According to r2SCAN meta-GGA, MnGe2 (I4/mcm) has a shear modulus of 65.7 GPa, a Young's modulus of 158 GPa, a Poisson ratio of 0.20, a density of 7.29 g/cm³, a hydrostatic bulk modulus of 88.1 GPa and a universal anisotropy index of 0.39.